compound  symmetry  functional  result
MnIn2TiO6  R3  r2SCAN+U  spontaneous magnetization 0.49 T
W6Fe6C  Fd-3m  r2SCAN meta-GGA  spontaneous magnetization 0.98 T; spin polarisation at the Fermi level 17 %
Na3LuF7  Cm  r2SCAN meta-GGA  spontaneous magnetization 0.078 T; spin polarisation at the Fermi level -99 %
LiEuAs  Pnma  r2SCAN meta-GGA  spontaneous magnetization 1.24 T; spin polarisation at the Fermi level 100 %